Simulation summary

compound & space group & functional & result \\
\hline
BiAg3S4 & I-42m & r²SCAN+SOC & unit cell volume 398.6 Å³; number of atoms in the cell 16; volume per atom 24.91 Å³ \\
AlSc4N5 & C2/m & DFT (LDA) & volume of the unit cell 207.3 Å³; number of formula units Z 2; volume per atom 10.37 Å³ \\
WYN3 & R3c & TM & unit-cell volume (hexagonal axes) 365.7 Å³; number of atoms in the cell 30 \\
SnGe2SiO8 & P-1 & DFT-PBEsol & conventional cell volume 115.8 Å³; number of atoms in the cell 12; volume per atom 9.651 Å³ \\
Cd2SSe & P3m1 & DFT-PBEsol & conventional cell volume 106.1 Å³; number of formula units Z 1 \\
SnMgO3 & P4mm & PBE+D3(BJ) & unit-cell volume (Z = 1) 69.51 Å³ \\
InZnNb4Hf4 & Cmmm & DFT-PBEsol & cell volume V 381.0 Å³; number of formula units Z 2; volume per atom 19.05 Å³ \\
SnSi & Pmma & GFN1-xTB (tight binding) & unit cell volume 217.7 Å³; number of atoms in the cell 8 \\
Ag2BaGeSe2Te2 & Fmm2 & DFT-PBEsol & unit cell volume 909.8 Å³; number of atoms in the cell 32 \\
Ni3Ca4C4N & C2/m & DFT-r2SCAN & unit cell volume (24 atoms) 367.7 Å³ \\
PtRhSr4 & C2/c & SevenNet-l3i5 (machine-learned potential) & cell volume V 804.3 Å³; number of atoms in the cell 24 \\
Ge5SbTe7 & Cm & r²SCAN+rVV10 & cell volume 1461 Å³; number of atoms in the cell 52 \\
AmRbCs2F6 & R-3m & DFT-r2SCAN & conventional cell volume (hexagonal axes, 30 atoms) 731.7 Å³; volume per atom 24.39 Å³ \\
Y5Si2Sb & I4/mcm & DFT-r2SCAN & unit cell volume (32 atoms) 825.6 Å³ \\
GaZrHf & Ima2 & DFT-r2SCAN & unit cell volume 239.0 Å³; number of formula units Z 4; volume per atom 19.92 Å³ \\
CdMg3O4 & C2/m & MACE-MPA-0 (machine-learned potential) & conventional cell volume 169.7 Å³; number of atoms in the cell 16 \\